Within DFT-LDA, orthorhombic ordered Si0.5Ge0.5 (I212121) is found to have a volume of the conventional unit cell of 329.7 Å³ and a number of atoms in the cell of 16.
orthorhombic Mg2O4Sn (Pbam) was studied in r²SCAN+D3(BJ)-ATM, where its volume of the unit cell (Z = 2) equals 154.1 Å³.
rhombohedral CoFe4Ni2 (R-3m) was studied in PET-OMat-S (machine-learned potential), where its unit cell volume (hexagonal axes) equals 240.2 Å³, its number of formula units Z equals 3 and its volume per atom equals 11.44 Å³.
Li3YBi2 (P-3m1) was studied in r2SCAN meta-GGA, where its volume of the conventional unit cell (Z = 1) equals 136.1 Å³.
rhombohedral CCdHf2 (R3m) was studied in r2SCAN meta-GGA, where its unit cell volume (hexagonal axes, 12 atoms) equals 211.0 Å³ and its volume per atom equals 17.59 Å³.
Within r²SCAN+D4, rhombohedral H3P (R3m) is found to have a volume of the conventional unit cell (hexagonal axes, 12 atoms) of 195.5 Å³.
Within r²SCAN+rVV10, SrAs2 (P21/m) is found to have a unit cell volume (Z = 2) of 152.9 Å³.
monoclinic ClI2Y2 (C2/m) was studied in optB86b-vdW, where its cell volume equals 669.6 Å³ and its number of formula units Z equals 4.
Within rev-vdW-DF2, monoclinic GeMgO4Sn2 (Cm) is found to have a cell volume V of 244.2 Å³ and a number of formula units Z of 2.
Within rMS-RPBEl, orthorhombic Au3Ge (Pmmn) is found to have a conventional cell volume (8 atoms) of 139.2 Å³.
Within DFT (PBEsol), cubic PtSSi (P213) is found to have a unit cell volume (12 atoms) of 191.9 Å³.
Sr5PbTe6 (P-31m) was studied in r²SCAN0, where its unit-cell volume (Z = 1) equals 449.4 Å³.
Within r2SCAN meta-GGA, triclinic BiCu2F8Sr (P-1) is found to have a cell volume of 171.8 Å³ and a number of formula units Z of 1.
Within DFT (PBEsol), Ti4MoAl3 (Cm) is found to have a conventional cell volume of 252.4 Å³, a number of atoms in the cell of 16 and a volume per atom of 15.77 Å³.
Within r2SCAN meta-GGA, trigonal Al2C2Nb3Zr (P3m1) is found to have a volume of the unit cell of 121.3 Å³ and a number of atoms in the cell of 8.
Within r²SCAN+rVV10, AgHgOF (Cmcm) is found to have a cell volume (16 atoms) of 254.6 Å³.